tetragonal La2ScPd4Ga3 [P-4m2] was studied in DFT-r2SCAN (remark: metallic, and in good metals electrons carry most of the heat), where its B/G equals 4.91, its speed of longitudinal sound waves equals 3.99 km s⁻¹, its shear wave velocity equals 1.60 km s⁻¹, its mean sound velocity vm equals 1.81 km s⁻¹, its Debye temperature equals 197 K and its minimum phonon thermal conductivity equals 0.54 W m-1 K-1.

Within r²SCAN+rVV10, trigonal LiSrPuCl6 [P-31c] is found to have an energy offset ΔE to the next same-spin valence band of 0.00 eV and an absolute VBM↑–VBM↓ separation of 2.46 eV.

tetragonal BaHfSeS2 [P4/mmm] was studied in r²SCAN+rVV10, where its in-plane (ab) electron effective mass equals 0.31 m0 and its me* along c equals 0.19 m0.

Within DFT-r2SCAN, monoclinic DyP5 [P2_1/m] is found to have a mean Bader basin volume V_Bader of Dy of 16.9 Å3 and a mean Bader basin volume V_Bader of P of 21.0 Å3.

monoclinic Fr3PuO4(OH)2·3H2O [C2/c] was studied in r²SCAN+U, where its net magnetic moment μ equals 0.05 μB/atom.

monoclinic Fe2NbTe3 [P2_1/m] was studied in r²SCAN+rVV10, where its monolayer total magnetic moment equals 4.78 μB per formula unit, its single-layer thickness (outermost atoms, center to center) equals 3.97 angstrom, its single-layer strain on separation from the parent crystal equals 0.0 %, its interlayer distance in the bulk crystal equals 7.11 angstrom and its shortest distance between atoms in adjacent layers equals 3.90 angstrom.

Within CHGNet 0.3.0 (machine-learned potential), 36H-silicon carbide (-2.25% (0001) biaxial strain, out-of-plane dimension fixed) is found to have an E(ε) − E(0) of 16.47 meV per atom and an average in-plane normal stress (+ tensile, − compressive) of -11.53 GPa.

Within GW (G₀W₀@r²SCAN), KYSe2 [R-3m] is found to have a calculated E_gap of 3.39 eV.

Within r²SCAN+rVV10 shifted to the HSE06 gap, monoclinic Na2Zn3(SeO3)4·2H2O [C2/c] is found to have a RI (long-wavelength limit) of 1.75, an ε_inf of 3.05, a refractive index at 589 nm of 1.77, a Δn (long-wavelength limit) of 0.093, a Δn(589 nm) of 0.098 and an Abbe number Vd of 40.

orthorhombic Y3ScSe4 [Cmmm] was studied in DFT-r2SCAN, where its Im ε_inter at ħω = 3 eV equals 1.2 and its Im ε_inter at ħω = 5 eV equals 6.4.

Within r²SCAN+U, triclinic Mn2Ti3V(PO4)6 [P1] is found to have an E_form of -2.71 eV atom⁻¹.

Within DFT-r2SCAN, tetragonal WCo3 [I4/mmm] is found to have a bulk modulus K of 277 GPa.